DFT results

When LaCoGa6 (space group P4/mmm, No. 123) is calculated with DFT (r2SCAN), the bulk modulus is 92 GPa.
When NiRu5Al6 (space group Immm, No. 71) is calculated with DFT (r2SCAN), the nearest neighbours (Ru–Al) is 2.52 Å and the nearest neighbours (Ni–Al) is 2.59 Å.